1. La3Sc2Al2BO12 (I41/acd): HSE06 hybrid DFT magnetic moment 0.00 μB per formula unit
2. La5DyAl2 (Amm2): r2SCAN meta-GGA (remark: 4f moments left out; the magnetic order is undecided) magnetic moment 0.45 μB per formula unit
3. V4ZrB2 (Cmmm): r2SCAN meta-GGA magnetic moment 0.00 μB per formula unit
4. CrAuTe2 (R-3m): r2SCAN meta-GGA magnetic moment 0.00 μB per formula unit